{"formula": "Sr3Cu2O4Cl2", "sg": "I4/mmm, tetragonal", "xc": "r2SCAN+U", "energy above the convex hull [meV per atom]": 0.0, "calculated density [g cm⁻³]": 4.94}